First-principles data

We ran DFT-r2SCAN on the Ga_Co defect (next to 10 Co and 2 Cu) in CuCo₆ (C2/m, monoclinic) (1 in 30) and found that its DOS within ~0.4 eV of E_F is 0.741 states/eV per atom, its spin polarisation near the Fermi level is -63.68 %, its net magnetic moment of the simulation cell (spin only) is 52.9 μB and its highest spin moment of any atom is 1.947 μB.
We ran DFT-r2SCAN on LaYCo2 (Amm2) and found that its average partial charge on lanthanum by Bader partitioning is 1.16 e, its average partial charge on yttrium by Bader partitioning is 1.43 e and its average partial charge on cobalt by Bader partitioning is -1.30 e.
When VCrCsCl₆ (P312, trigonal) is calculated with DFT-HSE06, the calculated minimum direct band gap is 2.02 eV.
When PtSrSi₂ (Cmcm, orthorhombic) is calculated with DFT-r2SCAN, the principal component of the electric field gradient at the strontium site is 2.68 ×10²¹ V/m², the electric field gradient asymmetry η at the strontium nucleus is 0.18, the Sr quadrupolar coupling magnitude is 19.8 MHz and the frequency of the uppermost Sr NQR line is 3.29 MHz.